| compound | space group | functional | remark | result |
|---|---|---|---|---|
| hexagonal intermetallic TiV2 | P6/mmm | r2SCAN | the magnetic order is undecided | magnetic moment 0.57 μB/formula unit |
| hexagonal intermetallic SrPd2Ga3 | P6/mmm | r²SCAN+rVV10 | - | total spin moment 0.00 μB/formula unit |